Calculated properties

When LaMoO4 (I41/amd) (on the lattice of GdMoO4) is calculated with PBEsol+DMFT, the maximum dynamically screened moment of a d shell in the paramagnetic state is 0.826 Bohr magnetons and the maximum short-time (τ = 0) d-shell moment is 1.632 Bohr magnetons.
We ran PBEsol+DMFT on ScMnCuPt (No. 216) and found that its maximum dynamically screened moment of a d shell in the paramagnetic state is 3.781 Bohr magnetons and its maximum short-time (τ = 0) d-shell moment is 3.883 Bohr magnetons.
When MnPtPd2 (No. 123) is calculated with PBEsol+DMFT, the maximum dynamically screened moment of a d shell in the paramagnetic state is 3.961 Bohr magnetons and the maximum short-time (τ = 0) d-shell moment is 4.063 Bohr magnetons.
We ran PBEsol+DMFT on TiCrP (No. 189) ((0001) in-plane biaxial strain of +2.4%) and found that its maximum dynamically screened moment of a d shell in the paramagnetic state is 0.266 Bohr magnetons, its maximum short-time (τ = 0) d-shell moment is 1.937 Bohr magnetons and its m*/m_band is 1.289.